MgFe2SiP in #107 / r²SCAN / unit cell volume: 131.6 Å³ / number of formula units Z: 2
ScFe2Co in #166 / r²SCAN / cell volume V (hexagonal axes): 505.1 Å³ / number of formula units Z: 9
Ta8Zn3 in #12 / r²SCAN / unit cell volume: 376.0 Å³ / number of atoms in the cell: 22
Ga3PAsSb in Imm2 / PET-MAD-S 1.6 (machine-learned potential) / conventional cell volume (Z = 2): 285.7 Å³
hexagonal diamond (C) / r²SCAN / cell volume (4 atoms): 22.64 Å³
Cs2Mg2S3 in #12 / r2SCAN+rVV10 / unit cell volume (Z = 2): 408.8 Å³
hexagonal Ni3N / PET-OMat-S (machine-learned potential) / unit cell volume (8 atoms): 78.73 Å³
ordered In0.6Ga0.2Al0.2As in #160 / MACE-MPA-0 (machine-learned potential) / unit cell volume (hexagonal axes, 30 atoms): 815.5 Å³